Simulation summary

Crystal, Space group, Theory, Remark, Result
YCu7O12, Im-3, r2SCAN, -, unit-cell volume 378.9 Å³; number of formula units Z 2
CuZn2GaTe4, I-42m, r2SCAN, -, unit cell volume (Z = 2) 446.7 Å³
Hf2WMo3N6, P3m1, r2SCAN, -, unit cell volume (12 atoms) 127.3 Å³
Li2CaN2, I4/mmm, r2SCAN, -, unit cell volume (10 atoms) 95.50 Å³
In4AsBi3, P-43m, r2SCAN, -, unit cell volume (Z = 1) 286.8 Å³
CsCl-type CoHf, -, vdW-DF, not the ground state; doubtful: the cell isn't fully relaxed, unit cell volume (2 atoms) 32.18 Å³
Ca2CdSnCl8, P4mm, PBE+D3(BJ), -, cell volume (12 atoms) 327.5 Å³; volume per atom 27.29 Å³
InGaBP3, Cm, HSE06, -, conventional cell volume (Z = 2) 221.9 Å³; volume per atom 18.49 Å³
CaTi2O4, Cmcm, r2SCAN+rVV10, -, volume of the unit cell (28 atoms) 296.8 Å³; volume per atom 10.60 Å³
RbLiCdS2, I-4m2, r2SCAN, -, cell volume V 244.1 Å³; number of formula units Z 2
PdPtGeSi, Pm, MACE-MPA-0 (machine-learned potential), -, cell volume V 126.2 Å³; number of formula units Z 2
Li4Ca3Si2N6, C2/m, r2SCAN, -, cell volume 333.0 Å³; number of atoms in the cell 30
low-cristobalite aluminium phosphate, C222_1, PBEsol, -, conventional cell volume 365.2 Å³; number of formula units Z 4
Pb2Cd4Se3Te3, P3m1, PET-OMAD-S (machine-learned potential), -, unit cell volume (12 atoms) 412.6 Å³
Mg3P2 (magnesium phosphide), P-3m1, r2SCAN+rVV10, -, volume of the unit cell (5 atoms) 96.55 Å³
CaSrSn2O6, P4/mmm, PBEsol, -, cell volume V 132.2 Å³; number of formula units Z 1
In3AlN4, Pm, PET-OMAD-S (machine-learned potential), -, unit cell volume (8 atoms) 112.9 Å³
InGa4Sb3As2, R3m, PET-OMAD-S (machine-learned potential), -, unit cell volume (hexagonal axes) 819.6 Å³; number of formula units Z 3
Na7Fe6O13, R-3, r2SCAN+U, -, conventional cell volume (hexagonal axes) 852.5 Å³; number of formula units Z 3
MnPtF6, R-3, r2SCAN, -, unit-cell volume (hexagonal axes) 319.6 Å³; number of atoms in the cell 24
B2 NbRu, -, RPBE, -, unit cell volume 32.30 Å³; number of formula units Z 1; volume per atom 16.15 Å³
Cd2STe, P4/mmm, PBE, -, volume of the conventional unit cell 99.78 Å³; number of formula units Z 1; volume per atom 24.94 Å³
Sc4O5, I4/m, r2SCAN, -, conventional cell volume 209.2 Å³; number of atoms in the cell 18
Cr2GaC (chromium gallium carbide), P6_3/mmc, PBE0, -, volume of the unit cell 96.96 Å³; number of formula units Z 2
HfPtSi, F-43m, r2SCAN, -, volume of the unit cell (Z = 4) 223.8 Å³
KSbCl4, P2/c, vdW-DF3-opt2, -, unit cell volume 350.8 Å³; number of atoms in the cell 12
Ba2PdH6, C2/m, r2SCAN+rVV10, -, unit-cell volume (18 atoms) 270.7 Å³; volume per atom 15.04 Å³
ZrRuAg2, I4/mmm, BEEF-vdW, -, cell volume 140.9 Å³; number of formula units Z 2
MgCdGe2P4, I-4, r2SCAN, -, unit cell volume (16 atoms) 355.8 Å³
ZrAl7, Fm-3m, r2SCAN, -, volume of the conventional unit cell 538.2 Å³; number of formula units Z 4
Sr3(BO3)As, P63/mmc, r2SCAN, -, unit-cell volume 314.1 Å³; number of formula units Z 2
Ni6Cu2Ga, P4_2/mnm, r2SCAN, -, unit-cell volume (18 atoms) 196.9 Å³